DFT results

r²SCAN gives MnAgLiO2 (No. 15) a net moment of 0.00 μB/formula unit.
r²SCAN predicts that AlIr2Zr3 (No. 227) has a net magnetic moment of 0.00 μB per formula unit.
r²SCAN predicts that Fe5GaGe2 (I4/mmm) has a total spin moment of 13.45 μB/formula unit.
r²SCAN predicts that Sr2HfMnO6 (P4/mmm) (remark: not the ground state) has a net moment per formula unit of 3.15 μB.
r²SCAN predicts that rutile FeF2 (No. 136) has a total spin moment of 0.00 μB per formula unit.
r²SCAN gives Na7LiO4 (P-43m) a magnetic moment of 0.00 μB per formula unit.
r²SCAN+rVV10 predicts that α-AlCaF5 has a net magnetic moment of 0.00 μB/formula unit.
r²SCAN+rVV10 predicts that Ba2Ga7Sn (P-4m2) has a total magnetic moment of 0.00 μB per formula unit.
r²SCAN+rVV10 predicts that NbO2I (P4mm) has a magnetic moment per formula unit of 0.00 μB.
LDA predicts that MnB4 (No. 14) has a magnetic moment of 0.00 μB per formula unit.
r²SCAN predicts that MnFeSn4 (P4/m) has a magnetic moment of 0.00 μB/formula unit.
GGA-PBEsol gives VCo3Ni2 (C2/m) (remark: doubtful; another spin order may be lower) a total magnetic moment of 2.92 μB per formula unit.
r²SCAN gives TiLi3RbO4 (No. 2) a total spin moment of 0.00 μB/formula unit.
GGA-PBEsol gives SnBi2CoO6 (No. 146) (remark: other calculations of this phase find no net moment) a net magnetic moment of 3.0 μB/formula unit.
r²SCAN gives AgSbS2 (Cc) a net magnetic moment of 0.00 μB per formula unit.
r²SCAN+rVV10 predicts that NpNa2O2Br4 (No. 12) has a magnetic moment per formula unit of 0.00 μB.
r²SCAN+rVV10 predicts that Fe2Ni9Pb (P4/mmm) (remark: another spin order may be lower) has a total spin moment of 11.49 μB per formula unit.
r²SCAN predicts that La3O4 (No. 166) (remark: the magnetic order is undecided) has a total magnetic moment per formula unit of 0.46 μB.
r²SCAN predicts that NaLuO2 (R-3m) has a magnetic moment per formula unit of 0.00 μB.
PBEsol+U predicts that BaLaNiSbO6 (Cm) (remark: another spin order may be lower) has a net magnetic moment of 2.0 μB/formula unit.
rev-vdW-DF2 gives RbCuAlF6 (P312) (remark: another spin order may be lower) a net moment per formula unit of 1.00 μB.
r²SCAN gives In2Pt (No. 225) a net magnetic moment of 0.00 μB/formula unit.
SCAN+rVV10 gives OsRb3S4 (No. 139) (remark: another spin order may be lower) a total spin moment of 1.07 μB per formula unit.
MS-PBEl predicts that UAl3 (Pm-3m) (remark: not the ground state) has a total magnetic moment of 2.32 μB per formula unit.
r²SCAN+rVV10 gives SnMnBa2Se5 (No. 36) a total spin moment of 0.00 μB per formula unit.
r²SCAN+rVV10 gives Cs10Ag5MnTa4Te20 (C2/c) a total magnetic moment per formula unit of 0.00 μB.
rSCAN gives CuCdPdEu (No. 216) (remark: another spin order may be lower) a net magnetic moment of 6.96 μB per formula unit.
r²SCAN gives Co7Ca3B2 (No. 166) a total magnetic moment of 0.00 μB per formula unit.
r²SCAN+U gives ULi2F5 (No. 59) a net magnetic moment of 0.00 μB per formula unit.
LDA predicts that IrFe3 (No. 123) has a total magnetic moment of 8.71 μB/formula unit.
r²SCAN+rVV10 gives CoN2F2 (P-3m1) a total magnetic moment of 0.00 μB/formula unit.
HSE06 predicts that hexagonal InYO3 (No. 185) has a total spin moment per formula unit of 0.00 μB.